1. FeTa3S6 (P6322), (0001) surface, ending in half a plane of Fe over 3 S: r2SCAN m_loc of the uppermost Fe sites 2.92 μB
2. barium iridium oxide Ba2IrO5 (No. 62), (100) surface plane, terminated by Ba (out of BaIr), with 2 O, O, Ir (out of BaIr) and BaO beneath: r2SCAN m_loc of the uppermost Ir sites 0.94 μB
3. D019 Mn3Ga (P63/mmc), (0001) surface, ending in Mn3Ga over Mn3Ga: r2SCAN m_loc of the uppermost Mn sites 4.03 μB
4. Ba2VO4 (P21/c), (010) surface, ending in half a plane of Ba2O2 over Ba: r2SCAN+U (remark: The ionisation energy lies outside the usual range, so it may be wrong) m_loc of the uppermost V sites 0.68 μB
5. (11-1) beta-nickel diphosphate surface, terminated by half a layer of O, with half a layer of O and P beneath: r2SCAN+U m_loc of the uppermost Ni sites 1.68 μB
6. CrRh3 (Pm-3m), (111) surface, ending in CrRh3 over CrRh3: r2SCAN m_loc of the uppermost Cr sites 3.29 μB
7. silver bismuth fluoride AgBi2F12 (No. 2), (100) surface plane, F-terminated, with 2 F beneath: r2SCAN+rVV10 m_loc of the uppermost Ag sites 0.58 μB
8. Sc-Mn-Al compound ScMn4Al8 (No. 139), (110) surface plane, terminated by half a layer of Mn, with 2 Al beneath: r2SCAN m_loc of the uppermost Mn sites 3.83 μB
9. manganese tantalum selenide MnTa2Se4 (No. 12), (100) surface plane, terminated by half a layer of Mn, with Se beneath: r2SCAN m_loc of the uppermost Mn sites 4.10 μB
10. rubidium iron sulfide RbFeS2 (No. 71), (001) surface plane, Rb-terminated, with S beneath: r2SCAN+rVV10 m_loc of the uppermost Fe sites 3.23 μB
11. (110) La2NiO3F2 surface (No. 66), terminated by half a layer of Ni, with F beneath: r2SCAN+U m_loc of the uppermost Ni sites 1.49 μB
12. (010) beta-BFO surface, terminated by half a layer of BiO, with O beneath: r2SCAN+U m_loc of the uppermost Fe sites 3.73 μB
13. barium manganese tantalum oxide Ba2MnTaO6 (No. 139), (001) surface plane, terminated by half a layer of Ba, with O beneath: r2SCAN+U m_loc of the uppermost Mn sites 3.19 μB
14. magnesium molybdenum oxide MgMo2O5 (No. 63), (110) surface plane, terminated by 2 O, with O beneath: r2SCAN+U m_loc of the uppermost Mo sites 1.03 μB
15. U-Pd-Ga compound UPd2Ga (No. 62), (100) surface plane, U-terminated, with Ga beneath: r2SCAN m_loc of the uppermost U sites 2.68 μB
16. tantalum chromium phosphide TaCrP (No. 62), (210) surface plane, P-terminated, with Ta beneath: r2SCAN m_loc of the uppermost Cr sites 2.50 μB